MgPb2SnSe4 [C2/m]; DFT (LDA); volume of the unit cell (Z = 2) 402.4 Å³
intermetallic Li₃Pb₄ [P4/mmm]; DFT-r2SCAN; volume of the unit cell (7 atoms) 167.3 Å³
intermetallic Y₃NiIr₂In₃ [P6̄2m]; DFT-r2SCAN; volume of the unit cell (Z = 1) 185.8 Å³
intermetallic SrIr₅ [P6/mmm]; DFT-PBEsol; conventional cell volume (6 atoms) 105.0 Å³; volume per atom 17.50 Å³
cobalt nickel phosphide CoNiP [P4/nmm]; DFT (LDA); conventional cell volume 63.23 Å³; number of formula units Z 2
β-titanium; GFN1-xTB (tight binding); volume of the unit cell 35.59 Å³; number of atoms in the cell 2
titanium tantalum silicide Ti₂TaSi₂ [P4/mbm]; MS-PBEl; unit-cell volume (10 atoms) 152.9 Å³; volume per atom 15.29 Å³
BaCdMnO4 [Fmm2]; DFT-PBEsol (remark: doubtful: it relaxed to a cell whose proportions differ from the given one's by over 8%); unit cell volume (28 atoms) 355.0 Å³
LiPd2H2 [I4/mmm]; DFT-PBEsol; cell volume 94.50 Å³; number of atoms in the cell 10
Li₂CdSiSe₂Te₂ [Fmm2]; DFT-r2SCAN; cell volume 869.2 Å³; number of atoms in the cell 32
P₂OS₂ [C2/m]; r2SCAN+D3(BJ); conventional cell volume 342.1 Å³; number of atoms in the cell 20
intermetallic LiPdGa₂ [Fm3̄m]; MS2; cell volume V 225.2 Å³; number of formula units Z 4; volume per atom 14.08 Å³
thallium gallium diselenide [I4/mcm]; MACE-MPA-0 (machine-learned potential); unit cell volume (16 atoms) 448.1 Å³
zinc-blende cadmium sulphide [F4̄3m]; MS2; cell volume V 202.4 Å³; number of atoms in the cell 8; volume per atom 25.30 Å³
Sn₂SeTe [R3̄m]; DFT-PBE; cell volume (hexagonal axes, 24 atoms) 725.0 Å³
C16 Zr₂Ni [I4/mcm]; LAK; volume of the conventional unit cell 232.2 Å³; number of atoms in the cell 12
Ag2CdSn [P21/m]; DFT-PBE; volume of the unit cell (8 atoms) 168.1 Å³; volume per atom 21.01 Å³
silver nickel palladium oxide AgNiPdO₄ [Imma]; r2SCAN+U; unit cell volume (Z = 4) 326.2 Å³
C₁₀H₁₀O₄S₂ [P1̄]; r2SCAN+D3(BJ); cell volume 252.8 Å³; number of atoms in the cell 26; volume per atom 9.725 Å³
intermetallic Cr₂Co₃Ir₃ [Amm2]; DFT-r2SCAN; unit cell volume 204.5 Å³; number of formula units Z 2
rock-salt tin monoselenide [Fm3̄m]; HISS; volume of the conventional unit cell (Z = 4) 216.0 Å³
magnesium palladium antimonide MgPd₅Sb [P4/mmm]; DFT-r2SCAN; volume of the conventional unit cell (7 atoms) 117.9 Å³
intermetallic Ag₃Pt [I4/mmm]; DFT-r2SCAN; unit-cell volume (Z = 2) 133.2 Å³
platinum palladium germanide PtPdGe [P4/nmm]; DFT-PBEsol; unit cell volume 93.46 Å³; number of atoms in the cell 6
Zn2MoTc2N6 [P1]; DFT-r2SCAN; unit cell volume 112.9 Å³; number of atoms in the cell 11; volume per atom 10.26 Å³
zirconium titanium nitride ZrTiN₂ [P4/mmm]; DFT-PBE; unit cell volume 44.09 Å³; number of formula units Z 1
Li₂ZrTeO₆ [R3]; DFT-r2SCAN; cell volume V (hexagonal axes) 320.5 Å³; number of atoms in the cell 30
Hg₈Zn₄Se₆Te₃S₃ [Cm]; DFT-PBEsol; unit-cell volume 1300 Å³; number of formula units Z 2
WMo3Se5Te3 [P3m1]; rev-vdW-DF2; cell volume V (12 atoms) 266.5 Å³; volume per atom 22.21 Å³
hafnium tantalum niobium carbide HfTaNb₂C₄ [Cmmm]; DFT-r2SCAN; unit-cell volume (Z = 2) 183.7 Å³; volume per atom 11.48 Å³
LiAgCdSiSe3Te [P1]; DFT-HSE06; cell volume 210.5 Å³; number of formula units Z 1; volume per atom 26.31 Å³
BeNaAgSiSe₄ [I4̄]; DFT-PBEsol; volume of the conventional unit cell (Z = 2) 359.9 Å³